## SrAl2Te4 [P4/nbm], carriers: holes
DFT-HSE06 results
hole mass m$_h$ along the lowest-mass direction with the HSE06 hybrid functional: 0.28 m_e
maximum effective mass of holes over all directions with the HSE06 hybrid functional: 1.11 m_e
assured hole density-of-states effective mass (HSE06): 0.77 m_e
HSE06 hole complexity factor: 1.6
assured valence-band Fermi surface complexity factor N$_v$*K* from HSE06: 1.6
smallest HSE06 direct gap between the top two valence bands near the band edge: 0.10 eV